Compound, Space group, Theory, Remark, Result
cubic yttrium(III) oxide (Y2O3), Pn-3m, r2SCAN meta-GGA, -, unit cell volume 150.5 Å³; number of atoms in the cell 10; volume per atom 15.05 Å³
orthorhombic Cd2 Co2 N1, Cmmm, DFT (PBE), not the ground state, unit-cell volume 139.9 Å³; number of formula units Z 2
orthorhombic Ca1 Co2 O4, Cmcm, PET-OMat-S (machine-learned potential), -, unit cell volume 298.3 Å³; number of atoms in the cell 28
orthorhombic Na2 O6 Te1 Zn2, C222_1, r2SCAN meta-GGA, -, volume of the unit cell (44 atoms) 533.7 Å³; volume per atom 12.13 Å³
orthorhombic O4 Sb1 Tl1, Cmmm, SOGGA, -, volume of the unit cell 158.8 Å³; number of atoms in the cell 12
cubic Hf1 Mn1 Rh1 Ru1, F-43m, DFT-LDA, -, volume of the unit cell 232.5 Å³; number of atoms in the cell 16; volume per atom 14.53 Å³
monoclinic Fe1 Sn1 W2, P2/m, r2SCAN meta-GGA, -, cell volume V 1302 Å³; number of atoms in the cell 76
cubic As1 Ca1 Cd1 Na1, F-43m, SCAN+rVV10, -, cell volume V (Z = 4) 379.2 Å³
trigonal Cd1 S6 Zn5, P31m, DFT (PBE), -, volume of the conventional unit cell (12 atoms) 253.0 Å³
monoclinic Cd2 Mn1 O6 U1, C2/c, PBE+U, -, unit cell volume 590.8 Å³; number of atoms in the cell 40
hexagonal Ir3 La1, P6_3/mmc, r2SCAN+rVV10, -, volume of the conventional unit cell 439.0 Å³; number of atoms in the cell 24; volume per atom 18.29 Å³
AgSbO3, Fd-3m, revPBE, -, cell volume 1162 Å³; number of atoms in the cell 80
ThCr2Si2-type BaRu2As2, I4/mmm, MACE-MPA-0 (machine-learned potential), -, cell volume (10 atoms) 220.4 Å³
trigonal Al3 Li1 Ni2, P-3m1, r2SCAN meta-GGA, -, unit cell volume 72.72 Å³; number of formula units Z 1
hexagonal Ba2 Be3 O4 Te1, P6_3/mmc, DFT (PBE), -, volume of the unit cell 405.8 Å³; number of atoms in the cell 20; volume per atom 20.29 Å³
tetragonal Ge1 N1 Sr1, P4/nmm, r2SCAN meta-GGA, -, volume of the conventional unit cell 111.5 Å³; number of atoms in the cell 6